First-principles data

crystal & case & method & remark & κ$_L$ along b at 300 K (r2SCAN, phonon BTE, modified mass for one element) [W/m-K] & phonon thermal conductivity in the c direction at 300 K from the BTE with r2SCAN force constants and one element assigned a different mass [W/m-K] \\
\hline
manganosite (MnO) & temperature: 300, mass of: O, mass: 127.6 & Boltzmann equation in r2SCAN+rVV10, with O's mass set to 127.6 & without scattering by spins & 7.06 & 7.06 \\